DFT results

r²SCAN predicts that melt-quenched amorphous Si0.69Al0.18Sc0.13O1.041N0.536 (remark: a learned potential made the glass) has a ΔEf of -2.329 eV atom⁻¹.

r2SCAN+D3 gives amorphous Sb23As17Se60 (remark: a learned potential made the glass; the network and its density may be an artifact of the potential) a ΔEf of -0.111 eV atom⁻¹.

r²SCAN predicts that melt-quenched amorphous 72.6SiO2-18.5Sc2O3-5.1Y2O3-3.8Al2O3 (mol%) (remark: a learned potential made the glass) has a ΔEf of -3.192 eV atom⁻¹.

r2SCAN+D3 gives melt-quenched amorphous As27Te73 (remark: a learned potential made the glass) a ΔEf of 0.115 eV atom⁻¹.

r²SCAN gives amorphous Si85Ti9Y6 oxide (remark: a learned potential made the glass) a ΔEf of -2.992 eV atom⁻¹.

r²SCAN gives amorphous Mg55Si36Ti9 oxide (remark: a learned potential made the glass) a ΔEf of -2.953 eV atom⁻¹.